{"formula": "ScBiSe3", "sg": "No. 11", "xc": "PBEsol", "unit cell volume (10 atoms) [Å³]": 271.0}
{"formula": "FeSbO4", "sg": "No. 109", "xc": "CHGNet 0.3.0 (machine-learned potential)", "unit cell volume (Z = 4) [Å³]": 276.6, "volume per atom [Å³]": 11.52}
{"formula": "Fe3CoNi4B4", "sg": "No. 38", "xc": "PET-OMat-S (machine-learned potential)", "unit cell volume [Å³]": 210.6, "number of atoms in the cell": 24}
{"formula": "normal spinel Fe2TiO4", "xc": "MACE-MPA-0 (machine-learned potential)", "unit cell volume (56 atoms) [Å³]": 658.6, "volume per atom [Å³]": 11.76}
{"formula": "Tl2PtI4", "sg": "P4/mmm", "xc": "r2SCAN", "unit cell volume [Å³]": 290.6, "number of atoms in the cell": 7}
{"formula": "HfZr2NbO8", "sg": "No. 25", "xc": "PBE", "unit cell volume [Å³]": 135.1, "number of atoms in the cell": 12}
{"formula": "Be2Cd2SnPb3As8", "sg": "No. 5", "xc": "r2SCAN", "unit cell volume [Å³]": 837.5, "number of formula units Z": 2, "volume per atom [Å³]": 26.17}
{"formula": "perovskite-type Sc3BIn", "xc": "LDA", "unit cell volume [Å³]": 95.96, "number of atoms in the cell": 5}
{"formula": "ScMgP8", "sg": "No. 2", "xc": "PBEsol", "unit cell volume (10 atoms) [Å³]": 190.9}
{"formula": "NaBrF", "sg": "No. 139", "xc": "r2SCAN", "unit cell volume (12 atoms) [Å³]": 229.8}
{"formula": "PtSe", "sg": "No. 131", "xc": "PET-OMat-S (machine-learned potential)", "unit cell volume (4 atoms) [Å³]": 88.89}
{"formula": "BaPt2InGa", "sg": "P4/nmm", "xc": "r2SCAN", "unit cell volume [Å³]": 224.9, "number of formula units Z": 2, "volume per atom [Å³]": 22.49}